DFT results

At the r²SCAN with spin–orbit coupling level, holes in LiSrAlF6 in P-31c (remark: The holes are so heavy that they may hop rather than move in bands, which the calculation assumes) shows a S at carrier concentration 1e+18 cm⁻³ and T = 300 K of 868 uV/K, a S at carrier concentration 1e+19 cm⁻³ and T = 300 K of 670 uV/K, a S at carrier concentration 1e+20 cm⁻³ and T = 300 K of 472 uV/K and a S at carrier concentration 1e+21 cm⁻³ and T = 300 K of 277 uV/K.
At the BEEF-vdW, on RPBE's structures level, a (001)-oriented stannite Cu2CdSnTe4 surface (remark: relaxed again to a volume 9% larger than its try's) shows an energy of adsorption Ead of hydrogen at the BEEF-vdW level of 1.02 eV, an energy of adsorption Ead of sulfur at the BEEF-vdW level of 0.51 eV and a BEEF-vdW adsorption energy difference (H minus S) of 0.52 eV.
According to r2SCAN meta-GGA, ErMgSn in I4/mmm has a ħω_p of 3.2 eV, a vF,rms of 0.54 ×10⁶ m/s, a sum of the spin-up and spin-down DOS at the Fermi energy of 0.34 per eV per atom, an electron–phonon coupling constant λ of 0.21, an electron-phonon coupling parameter for transport of 0.22 and a phonon energy ħω where cumulative λtr(ω) reaches λtr/2 of 15 meV.
At the r²SCAN+rVV10 level, Pd(111) on a MgB9N(0001) substrate shows a minimum distance across the interface d_min of 2.20 angstrom and an interfacial dipole energy of 1.04 eV.